Simulation summary

1. tetragonal SrIr2SiAs in I4mm, no. 107: r2SCAN (remark: metallic, and in good metals electrons carry most of the heat) bulk over shear modulus 1.32, longitudinal sound speed 4.27 km/s, transverse sound speed 2.62 km/s, mean sound speed 2.89 km/s, Debye temperature 326 K, minimum lattice thermal conductivity 0.76 W/(m K)
2. orthorhombic Sr2AuF6 in Cmce, no. 64: r2SCAN bulk over shear modulus 2.58, longitudinal sound speed 4.34 km/s, transverse sound speed 2.19 km/s, mean sound speed 2.46 km/s, Debye temperature 290 K, minimum lattice thermal conductivity 0.76 W/(m K)